| Crystal | Symmetry | Case | Functional | Remark | Result |
|---|---|---|---|---|---|
| Ho-Ni-Cd compound HoNi4Cd | F-43m | - | r²SCAN | - | ε_2^inter(0.5 eV) 61; ε_2^inter(0.75 eV) 73; ε_2^inter(1 eV) 46; ε_2^inter(1.25 eV) 41; ε_2^inter(1.5 eV) 33; ε_2^inter(2 eV) 18 |
| In6GaP3As4 | R3m | - | MACE-MPA-0+D3(BJ) (machine-learned potential) | - | second-order elastic constant C44 20.56 GPa; Poisson's ratio (Voigt–Reuss–Hill average) 0.334; Vickers hardness predicted by an empirical model 3.618 GPa |
| Si→As substitution at the NiSi(212)/Si(001) junction interface | - | 1.69×10¹⁴ per cm² | HSE | a nearly equal site gives another shift; an idealized interface; the same calculation in r2SCAN failed its lab check | electron SBH 0.38 eV; hole barrier height 0.77 eV |
| NaErF4 (sodium erbium tetrafluoride) | I41/amd | - | r²SCAN | - | ε(0) 7.1 |
| TiNi5Sb | P4/mmm | - | GGA-PBEsol | - | B_0 171 GPa |
| Ta-Ni-Ga compound TaNi4Ga | C2/m | - | r²SCAN | - | B_0 214 GPa |
| Sr3Ru2O7 (SRO327) | Ccce | - | r²SCAN | the magnetic order is undecided | net magnetization 0.33 μB per atom |
| thallium manganese scandium selenide TlMnScSe3 | Cmcm | - | r²SCAN+rVV10 | - | Mn-projected spin moment magnitude from a calculation with spin-orbit coupling 4.02 μ_B |
| CuAgSe4O10 | P-1 | - | vdW-DF2 | - | ΔH_f -0.78 eV per atom |
| Sc3SbTe2 | Immm | - | GGA-PBEsol | - | average DOS within approximately ±0.2 eV of the Fermi level 0.598 states/eV per atom; G_VRH 35.86 GPa; polycrystalline Young's modulus (Hill) 91.90 GPa; Poisson's ratio (Voigt–Reuss–Hill average) 0.281; polycrystalline longitudinal sound velocity 4.512 km/s; transverse sound velocity v_t of the polycrystalline aggregate 2.489 km/s |
| calcium yttrium sulfide CaY4S6 | Cmcm | - | r²SCAN | - | ε_2^inter(3 eV) 0.72; ε_2^inter(5 eV) 7.0 |
| strontium nickel gallium germanide Sr2Ni3GaGe4 | P-4m2 | - | r²SCAN | - | reflectivity (450 nm) 36 %; reflectivity (550 nm) 48 %; reflectivity (633 nm) 56 %; reflectivity (650 nm) 55 % |